rhombohedral boron carbide [R-3m, #166] by B3LYP => Debye temperature (Θ_D) 1500 K; vs experiment: Debye temperature = 1370 K (calorimetric)